First-principles data

NaKSe (110) surface [F-43m, no. 216], 7.7 Å thick layer by PBEsol => theoretical band gap 1.77 eV